DFT results

Calculations on wurtzite zinc oxide with PET-MAD-S 1.6 (machine-learned potential) yield a cell volume (Z = 2) of 47.22 Å³. Calculations on Bi3AsSe3Te3 in #160 with PBE+D3(BJ) yield a unit cell volume (hexagonal axes, Z = 3) of 872.3 Å³ and a volume per atom of 29.08 Å³. With PBE, we obtain for alpha-copper indium diselenide a unit cell volume of 406.8 Å³, a number of formula units Z of 4 and a volume per atom of 25.42 Å³. Calculations on Mo2GaC MAX phase with PBE yield a unit cell volume (Z = 2) of 107.4 Å³. With PBEsol, we obtain for Ag5InBiO6 in #149 a unit-cell volume (13 atoms) of 189.3 Å³. Calculations on cubic CsGeBr3 in Pm-3m with r²SCAN yield a volume of the conventional unit cell of 170.3 Å³ and a number of atoms in the cell of 5. With r2SCAN-L, we obtain for D019 WIr3 in P63/mmc a cell volume V (8 atoms) of 117.9 Å³. With MS2, we obtain for thallium gallium telluride in #140 a unit-cell volume of 481.1 Å³ and a number of formula units Z of 4. Calculations on NbW4V5 in #123 with PET-OMat-S (machine-learned potential) yield a unit cell volume of 149.2 Å³, a number of atoms in the cell of 10 and a volume per atom of 14.92 Å³. With PBEsol, we obtain for SrCa3As2 in Immm a cell volume V of 331.7 Å³ and a number of atoms in the cell of 12. Calculations on Cs2HgSn in #120 with r²SCAN yield a cell volume V (Z = 16) of 3006 Å³. Calculations on MgCdZnO3 in P3m1 with MACE-MPA-0 (machine-learned potential) yield a conventional cell volume (Z = 1) of 82.65 Å³. With Stillinger-Weber (force field), we obtain for Cd8Zn4SeS7Te4 in #1 a cell volume of 625.8 Å³ and a number of formula units Z of 1. Calculations on ZrNbO4 in #115 with PBEsol yield a volume of the unit cell of 64.07 Å³ and a number of formula units Z of 1. With HSE06, we obtain for V4CoZn in #123 a unit cell volume of 75.95 Å³, a number of atoms in the cell of 6 and a volume per atom of 12.66 Å³. With r2SCAN+rVV10, we obtain for RbCeAuSe3 in Cmcm a cell volume (24 atoms) of 677.0 Å³.